MnNiCu<sub>2</sub> (P4/mmm, tetragonal), neutral Cu-site vacancy, 32-atom supercell, elemental reference states by PET-OMat-S (machine-learned potential) → formation energy 1.31 eV
PtPd<sub>9</sub>Bi<sub>2</sub> (P4/mmm, tetragonal), neutral Bi self-interstitial, 24-atom supercell, elemental reference states by SCAN+rVV10 (remark: doubtful: it includes the strain energy of another functional's geometry) → formation energy 2.36 eV
Y<sub>2</sub>CuAl<sub>7</sub> (P4mm, tetragonal), neutral Al-on-Y antisite (next to 16 Al), 30-atom supercell, elemental reference states by vdW-DF-cx (remark: doubtful: it includes the strain energy of another functional's geometry) → formation energy 2.94 eV
CaY2S4 (Pnma), neutral S vacancy, site 4c at 0.03 0.25 0.88, S-rich by r2SCAN → formation energy 4.59 eV
Ag2GaGeTe4 (I-4), neutral Ge-on-Ag antisite (site 1 of 2), 32-atom cell, from the pure elements by optB86b-vdW (remark: doubtful: it includes the strain energy of another functional's geometry) → formation energy 0.92 eV
La<sub>3</sub>Au<sub>3</sub>Zn<sub>8</sub> (P-1, triclinic), neutral Zn-on-La antisite (17-fold site), 28-atom supercell, elemental reference states by SG4 (remark: doubtful: it includes the strain energy of another functional's geometry) → formation energy 2.74 eV
CaMg2Al2N4 (Cm), neutral Al vacancy (site 2 of 2), 27-atom cell, from the pure elements by TPSS (remark: doubtful: it includes the strain energy of another functional's geometry) → formation energy 8.26 eV
Ba<sub>3</sub>Bi<sub>4</sub>O<sub>12</sub> (Im-3, cubic), neutral Ba-site vacancy, 38-atom supercell, elemental reference states by r2SCAN (remark: doubtful) → formation energy 8.45 eV
PtInF<sub>6</sub> (P-1, triclinic), neutral In-site vacancy, 32-atom supercell, elemental reference states by LDA (remark: doubtful: it includes the strain energy of another functional's geometry) → formation energy 4.29 eV
Sr3Ta2O8 (R-3m), neutral O vacancy (2-fold site), 52-atom cell, from the pure elements by GAM (remark: doubtful: it includes the strain energy of another functional's geometry) → formation energy 5.34 eV
In<sub>3</sub>GaAlSb<sub>5</sub> (Imm2, orthorhombic), neutral In-site vacancy (site 2 of 3), 30-atom supercell, elemental reference states by r2SCAN → formation energy 2.83 eV
Rb<sub>2</sub>ScInBr<sub>6</sub> (R-3, rhombohedral), neutral Rb-site vacancy, 30-atom supercell, elemental reference states by HSE06 → formation energy 4.07 eV